| formula | symmetry | theory | remark | result |
|---|---|---|---|---|
| potassium praseodymium holmium selenide (K3Pr2HoSe6) | #12 | r2SCAN+rVV10 | 4f levels left out | hull distance 5 meV per atom; theoretical density 4.78 g cm⁻³ |
| barium palladium germanide (Ba6Pd2Ge) | #69 | r2SCAN+rVV10 | - | hull distance 77 meV per atom; cohesive energy 3.34 eV per atom; theoretical density 5.05 g cm⁻³ |
| cesium gold bromide (Cs3Au2Br) | #71 | r²SCAN | - | hull distance 46 meV per atom; cohesive energy 2.58 eV per atom; theoretical density 4.98 g cm⁻³; SOC-corrected formation energy -0.831 eV per atom |
| RaZnO2 | P3121 | r²SCAN | - | hull distance 0.0 meV per atom; cohesive energy 4.31 eV per atom; theoretical density 7.57 g cm⁻³; SOC-corrected formation energy -2.161 eV per atom |
| La3BiMn8O20 | Pm | r2SCAN+U | - | hull distance 0.0 meV per atom; theoretical density 6.02 g cm⁻³; SOC-corrected formation energy -2.410 eV per atom |
| rubidium magnesium cobalt chloride (RbMgCoCl5) | #15 | r2SCAN+U+rVV10 | - | hull distance 44 meV per atom; theoretical density 2.77 g cm⁻³ |
| BaPb4S5 | Immm | r2SCAN+rVV10 | - | hull distance 10 meV per atom; cohesive energy 4.02 eV per atom; theoretical density 6.81 g cm⁻³; SOC-corrected formation energy -0.919 eV per atom |
| NaLa(SeO3)2 | P21/c | r²SCAN | - | hull distance 0.0 meV per atom; cohesive energy 4.62 eV per atom; theoretical density 4.69 g cm⁻³ |